First-principles data

* tetragonal AgBiF₄ in P4/mmm, No. 123, O_F: r²SCAN with HSE06 band edges (remark: further charges may be stable) emission width at 300 K (electron capture at charge 0) 0.67 eV
* Ca2Ti3O8 in C2/m, interstitial H: r²SCAN with HSE06 band edges (remark: further charges may be stable) emission width at 300 K (hole capture at charge 0) 0.68 eV